Simulation summary

Mg2Zr2Zn (I4/mmm) | DFT (r2SCAN) | log moment slope with log volume: 8.31 | hydrostatic bulk modulus: 68.3 GPa
SrBi6O4(PO4)4 (P-1), Li atom occupying a Sr lattice site | r2SCAN with HSE06 band edges (remark: further charges may be stable) | unpaired electrons (charge 0): 1 | unpaired electrons (charge -1): 0.00
largely disordered BePt in contact with ZrO2, with 2 interfacial O atoms per nm² | r2SCAN with HSE06 band edges (remark: a learned potential made the glass; doubtful) | hole barrier: 3.346 eV
Tl3VSe4 (I-43m), Br on Se's site | r2SCAN+rVV10 with HSE06 band edges | zero phonon line (hole capture at charge 0): 1.40 eV | relaxation energy (hole capture at charge 0): 0.31 eV | mean phonon energy (hole capture at charge 0): 23 meV | lower bound on the Huang Rhys factor (hole capture at charge 0): 13.6 | classical barrier to nonradiative capture (hole capture at charge 0): 0.94 eV | emission peak if radiative (hole capture at charge 0): 1.09 eV
MgTlSbCl6 (P312) | DFT-PBEsol | static dielectric constant: 12
CaAl2Te4 (P4/nbm) | r2SCAN+rVV10 | elastic constant (C11): 40.8 GPa | elastic constant (C12): 27.7 GPa | elastic constant (C13): 16.6 GPa | elastic constant (C33): 86.5 GPa | elastic constant (C44): 20.2 GPa | elastic constant (C66): 20.1 GPa
ThSF2 (Pmmn) | r2SCAN + spin-orbit coupling | valence spin splitting: 0.00 meV | valence spin splitting coefficient α: 0.00 eV Å | conduction spin splitting: 0.00 meV | conduction spin splitting coefficient α: 0.00 eV Å
V3W4Mo4 (C2/m) | DFT (r2SCAN) | bulk modulus: 271 GPa
Cd4Te3Se (P-43m) | r2SCAN+rVV10 | shear modulus: 13.6 GPa | Young's modulus: 37.2 GPa | Poisson ratio: 0.36 | density: 5.74 g/cm³ | hydrostatic bulk modulus: 45.1 GPa | universal anisotropy index: 1.0
C2H8INS (P2_1/c) | hybrid DFT (HSE06) | calculated band gap: 5.1 eV
Ti1.5V2.5O7 (P1), random alloy | r2SCAN+U | mixing energy: -42.6 meV/atom | interaction parameter: -0.500 eV per shared site | net spin moment: 0.41 μB/atom | density: 4.51 g/cm³ | volume above Vegard's law: 0.2 %
ZnPdF6(01-12) grown on TaON(100) | r2SCAN+rVV10 with HSE06 band edges | valence offset (film less substrate): -2.25 eV | conduction offset (film less substrate): -1.43 eV
monoclinic ZrO2 (P21/c), Cl on O's site next to Sc on Zr's site | hybrid DFT (HSE06) (remark: shallow levels aren't counted) | lowest stable charge: -1 e
MnGeS3 (P21/c) | r2SCAN+rVV10 | vibrational free energy (50 K): 40 meV/atom | vibrational free energy (100 K): 37 meV/atom | vibrational free energy (200 K): 20 meV/atom | vibrational free energy (298 K): -6 meV/atom | vibrational free energy (600 K): -128 meV/atom | vibrational free energy (1000 K): -348 meV/atom
C10H8BrAs3O2 (P2_1/m) | HSE06+D3(BJ) | calculated band gap: 2.2 eV
In6P5As (Pmm2) | LAK (remark: doubtful: it includes the strain energy of another functional's geometry) | formation energy: -0.5 eV/atom
Ni3PtO8 (P-3m1) | PBEsol+DMFT | largest lasting moment of a d shell in the paramagnet: 0.000 μB | largest instantaneous moment of a d shell: 1.206 μB
Mg5RhAu6 (Immm) | DFT (r2SCAN) | states at the Fermi level: 0.33 per eV per atom
amorphous C42H29Si29 (mass density 2.321 g cm⁻³) | r2SCAN+rVV10 (remark: a learned potential made the glass) | harmonic heat capacity (100 K): 0.178 J/(g K) | harmonic heat capacity (150 K): 0.355 J/(g K) | harmonic heat capacity (200 K): 0.532 J/(g K) | harmonic heat capacity (250 K): 0.699 J/(g K) | harmonic heat capacity (300 K): 0.845 J/(g K) | harmonic heat capacity (400 K): 1.07 J/(g K)
TiPt2S2Se4 (P3m1) | r2SCAN+rVV10 (remark: doubtful: the gap is so narrow that the bands may be crossed or inverted) | calculated smallest direct gap: 0.145 eV
HfIn (C2/m) | DFT (r2SCAN) | states at the Fermi level per eV per atom of its element (Hf 5d): 0.67 | states at the Fermi level per eV per atom of its element (In 5s): 0.054 | states at the Fermi level per eV per atom of its element (In 5p): 0.22
wurtzite gallium(III) nitride, interstitial Cl (Cl_i) diffusion, q = -1 | RPA+ on r2SCAN's orbitals (remark: this method missed its lab check) | migration barrier (within the (0 0 1) plane): 1.26 eV
HfTiO4 gate dielectric on Ge | r2SCAN with hybrid band edges (remark: a learned potential made the glass; this method failed its lab check) | electron barrier: 1.588 eV | hole barrier: 2.921 eV
AgPdRhO4 (Imma) | r2SCAN + spin-orbit coupling (remark: The undoped crystal's own electrons and holes change the coefficient by 10 μV/K or more up to 10¹⁸ per cm³ at 300 K, up to 10²⁰ at 600 K and up to 10²¹ at 900 K, and the second set's often at heavier doping and lower temperature too. Those values, of which some even have their sign reversed, hang on the gap, and on giving electrons and holes the same relaxation time. r2SCAN usually makes a gap too narrow. HSE06 gives these bands a gap of 1.21 eV) | undoped Seebeck coefficient (300 K): -220 μV/K | undoped Seebeck coefficient (600 K): -175 μV/K | undoped Seebeck coefficient (900 K): -138 μV/K